Computed values

Task: estimate the r2SCAN+D4 result for BiCuSe2 (Pnma).
Answer: magnetic moment per formula unit 0.00 μB